Computed values

Q: What does PBEsol give for Ca3BeTiN4 (Pnna, #52) (gap: HSE06, wavelength: 589, thickness: 500)?
A: The computed Kane energy of the transition across the least direct gap is 0.00 eV.

Task: estimate the PBE result for Li2BC (R3m, #160).
Answer: volume 10 Å³ per atom